Calculated properties

When ordered Na$_{2}$AgAs$_{0.5}$P$_{0.5}$ (Amm2, No. 38) is calculated with DFT (r2SCAN), the highest lattice vibrational frequency is 329 cm⁻¹, the highest longitudinal-optic mode frequency at the Brillouin zone centre is 329 cm⁻¹, the arithmetic mean of the phonon frequencies is 139 cm⁻¹, the Debye temperature from the mean phonon frequency is 267 K, the largest gap in the vibrational density of states (VDOS) is 49 cm⁻¹ and the ZPE is 25.9 meV/atom.